{"formula": "Cu(C5H3O2N2)(N3)", "sg": "C2/c", "xc": "r²SCAN+rVV10", "net magnetic moment [μB/formula unit]": 0.00}
{"formula": "NiFeLa2O6", "sg": "R-3, no. 148", "xc": "PBEsol+SOC", "net magnetic moment [μB/formula unit]": 4.00}
{"formula": "CoMn2Ge", "sg": "Imm2, no. 44", "xc": "r²SCAN", "net magnetic moment [μB/formula unit]": 0.00}
{"formula": "NaNpO2(CO3)", "sg": "Pmn21", "xc": "r²SCAN", "remark": "the magnetic order is undecided", "net magnetic moment [μB/formula unit]": 2.0}
{"formula": "ZrNb3Al2C2", "sg": "Cm", "xc": "r²SCAN", "net magnetic moment [μB/formula unit]": 0.00}
{"formula": "RhTe2", "sg": "Pa-3", "xc": "r²SCAN+rVV10", "net magnetic moment [μB/formula unit]": 0.00}
{"formula": "Mn3NbTaTi", "sg": "I4/mmm, no. 139", "xc": "PBEsol", "net magnetic moment [μB/formula unit]": 0.25}
{"formula": "Cu3Ce3Sb4", "sg": "I-43d, no. 220", "xc": "r²SCAN+rVV10", "remark": "the magnetic order is undecided", "net magnetic moment [μB/formula unit]": 3.0}
{"formula": "Pt3In7", "sg": "Im-3m", "xc": "PBEsol", "net magnetic moment [μB/formula unit]": 0.00}
{"formula": "Cr2Ge3O12", "sg": "I-4, no. 82", "xc": "r²SCAN+rVV10", "net magnetic moment [μB/formula unit]": 0.00}
{"formula": "Fe2GeSe5", "sg": "C2", "xc": "r²SCAN", "net magnetic moment [μB/formula unit]": 0.00}
{"formula": "WSnO4", "sg": "P213, no. 198", "xc": "r²SCAN", "net magnetic moment [μB/formula unit]": 0.00}
{"formula": "Cd2LuLi", "sg": "Fm-3m, no. 225", "xc": "r²SCAN", "net magnetic moment [μB/formula unit]": 0.00}
{"formula": "Ni5Mg", "sg": "Cmmm, no. 65", "xc": "PBEsol", "net magnetic moment [μB/formula unit]": 1.93}
{"formula": "CaAu5Zn", "sg": "I-4m2", "xc": "r²SCAN", "net magnetic moment [μB/formula unit]": 0.00}
{"formula": "LaFe4Al8", "sg": "I4/mmm", "xc": "AM05", "remark": "other calculations of this phase find no net moment", "net magnetic moment [μB/formula unit]": 5.77}
{"formula": "BeCoAlO4", "sg": "Pnma", "xc": "r²SCAN", "net magnetic moment [μB/formula unit]": 0.00}
{"formula": "EuPO4", "sg": "P21/c, no. 14", "xc": "rVV10", "net magnetic moment [μB/formula unit]": 6.0}
{"formula": "CdV2N2O10", "sg": "Fdd2", "xc": "PBE+U", "remark": "another spin order may be lower", "net magnetic moment [μB/formula unit]": 2.00}
{"formula": "Heusler Ir2MnAl", "sg": "Fm-3m", "xc": "r²SCAN", "net magnetic moment [μB/formula unit]": 0.00}
{"formula": "K2Cd(SeO4)2·2H2O", "sg": "P-1, no. 2", "xc": "r²SCAN+rVV10", "net magnetic moment [μB/formula unit]": 0.00}
{"formula": "GaAsSe", "sg": "Pbam, no. 55", "xc": "r²SCAN", "net magnetic moment [μB/formula unit]": 0.00}
{"formula": "Zn8Mg30Li2O39", "sg": "Pmm2, no. 25", "xc": "r²SCAN", "net magnetic moment [μB/formula unit]": 0.00}
{"formula": "PtNi", "sg": "R-3m, no. 166", "xc": "PBE", "net magnetic moment [μB/formula unit]": 0.97}
{"formula": "IrTl2Br2F4", "sg": "C2/m, no. 12", "xc": "r²SCAN+rVV10", "net magnetic moment [μB/formula unit]": 1.00}
{"formula": "3R-NbS2", "sg": "R3m", "xc": "optB86b-vdW", "net magnetic moment [μB/formula unit]": 0.00}
{"formula": "NiMgB3O7", "sg": "Cmme, no. 67", "xc": "r²SCAN", "remark": "another spin order may be lower", "net magnetic moment [μB/formula unit]": 1.00}
{"formula": "CaGeO3 perovskite", "sg": "Pnma", "xc": "r²SCAN", "net magnetic moment [μB/formula unit]": 0.00}
{"formula": "IrBa2O4", "sg": "P4/mmm, no. 123", "xc": "r²SCAN", "net magnetic moment [μB/formula unit]": 0.00}
{"formula": "NpBi", "sg": "Fm-3m", "xc": "MS-PBEl", "net magnetic moment [μB/formula unit]": 4.0}
{"formula": "NiAs-type CrTe", "xc": "BLYP", "net magnetic moment [μB/formula unit]": 3.30}
{"formula": "Pt5Si2", "sg": "R-3m, no. 166", "xc": "r²SCAN", "net magnetic moment [μB/formula unit]": 0.00}